Calculated properties

| compound | symmetry | theory | hole mass (harmonic mean over directions) [m_e] |
|---|---|---|---|
| SnPb2STe2 | No. 164 | DFT (LDA) | 0.096 |
| LiVO3 | Cm | LDA+U | 2.837 |